Within TM, Ni2Cu3Pt3Al2 (Pm) is found to have an electronic DOS in a window of about ±0.2 eV centered on the Fermi energy of 0.667 states/eV per atom, an electron spin polarization in an energy window around E_F of -34.48 % and a max. atomic spin moment m_s of 0.618 μ_B.